Calculated properties

We ran r2SCAN on Cd3 Ce1 Cs2 F12 (R-3m) and found that its shortest Ce–F bond length is 2.16 Å, its shortest Cd–F bond length is 2.18 Å and its shortest Cs–F bond length is 3.07 Å.

When Cu5 Pt1 Y6 (Cmmm) is calculated with r2SCAN, the shortest Y–Cu bond length is 2.94 Å and the shortest Y–Pt bond length is 2.99 Å.